{"formula": "TiGaSi", "sg": "Cmcm, #63", "xc": "SevenNet-0 (machine-learned potential)", "conventional cell volume [Å³]": 181.8, "number of atoms in the cell": 12, "volume per atom [Å³]": 15.15}
{"formula": "cassiterite (tin dioxide)", "xc": "DFT-PBE", "conventional cell volume (Z = 2) [Å³]": 76.98}
{"formula": "A15 Nb3Au", "xc": "DFT-r2SCAN", "conventional cell volume [Å³]": 142.0, "number of atoms in the cell": 8}
{"formula": "NiZn2Cu4", "sg": "R3m, #160", "xc": "PET-OMat-S (machine-learned potential)", "conventional cell volume (hexagonal axes) [Å³]": 259.1, "number of formula units Z": 3}
{"formula": "Nb2AuC", "sg": "P63/mmc", "xc": "DFT-r2SCAN", "conventional cell volume (8 atoms) [Å³]": 119.8}
{"formula": "rhombohedral perovskite lanthanum aluminate", "xc": "DFT-r2SCAN", "conventional cell volume (hexagonal axes) [Å³]": 326.4, "number of formula units Z": 6}
{"formula": "SrIrNi", "sg": "Imma, #74", "xc": "DFT-HSE06", "conventional cell volume (12 atoms) [Å³]": 213.4, "volume per atom [Å³]": 17.78}
{"formula": "Zr4GaSi", "sg": "I422", "xc": "optPBE-vdW", "conventional cell volume (Z = 2) [Å³]": 241.0}
{"formula": "Sc3Co2Pd", "sg": "P4/mmm", "xc": "DFT-PBEsol", "conventional cell volume [Å³]": 92.98, "number of atoms in the cell": 6}
{"formula": "Ni9Ge", "sg": "P4/mmm, #123", "xc": "DFT-r2SCAN", "conventional cell volume [Å³]": 108.6, "number of formula units Z": 1}
{"formula": "ordered BaZr0.5Ti0.5N2", "sg": "P4mm, #99", "xc": "DFT-PBEsol", "conventional cell volume (8 atoms) [Å³]": 133.3}
{"formula": "Ga4P3As", "sg": "R3m, #160", "xc": "PET-OMAD-S (machine-learned potential)", "conventional cell volume (hexagonal axes) [Å³]": 497.5, "number of formula units Z": 3}
{"formula": "scandium disilicide", "sg": "Cmcm, #63", "xc": "DFT-r2SCAN", "conventional cell volume [Å³]": 201.8, "number of atoms in the cell": 12}
{"formula": "copper(III) fluoride", "sg": "Im-3, #204", "xc": "DFT-r2SCAN", "conventional cell volume [Å³]": 373.4, "number of formula units Z": 8}
{"formula": "Nb2Fe3Pt3", "sg": "Pmmm, #47", "xc": "DFT-PBEsol", "conventional cell volume (Z = 1) [Å³]": 110.3}
{"formula": "CaLaRu2Sn2", "sg": "P4mm", "xc": "DFT-HSE06", "conventional cell volume (Z = 1) [Å³]": 146.3}
{"formula": "CoNi2Sn4", "sg": "C2/m, #12", "xc": "DFT-r2SCAN", "conventional cell volume [Å³]": 247.0, "number of atoms in the cell": 14}
{"formula": "Ti3NbP5", "sg": "C2/m, #12", "xc": "r2SCAN+rVV10", "conventional cell volume (36 atoms) [Å³]": 606.2}
{"formula": "BaAu4Sn6", "sg": "P-6m2, #187", "xc": "DFT-r2SCAN", "conventional cell volume [Å³]": 274.2, "number of formula units Z": 1}
{"formula": "ordered Cd0.2Zn0.8Te0.8S0.2", "sg": "I-4, #82", "xc": "PET-MAD-S 1.6 (machine-learned potential)", "conventional cell volume (20 atoms) [Å³]": 551.3}
{"formula": "ordered Co2NiAl1.5In1.5", "sg": "I4/mmm, #139", "xc": "BEEF-vdW", "conventional cell volume (24 atoms) [Å³]": 332.5}
{"formula": "C9H6N2O5", "sg": "P-1", "xc": "r2SCAN+rVV10", "conventional cell volume [Å³]": 425.0, "number of formula units Z": 2, "volume per atom [Å³]": 9.660}
{"formula": "CsNaHgBi", "sg": "R3m, #160", "xc": "BEEF-vdW", "conventional cell volume (hexagonal axes, 12 atoms) [Å³]": 540.0}
{"formula": "La2Pt6P", "sg": "C2/m", "xc": "DFT-r2SCAN", "conventional cell volume [Å³]": 336.1, "number of atoms in the cell": 18}